Calculated properties

When a native aluminum interstitial (Al_i) in Al6NaRb2F21 (No. 5) is calculated with r2SCAN with HSE06 band edges (remark: By its imaginary polar vibration the perfect crystal would distort at 0 K, and these numbers are for the undistorted form), the ε(+1/0) − Ev is 7.51 eV and the Ec − ε(0/-1) is 0.10 eV.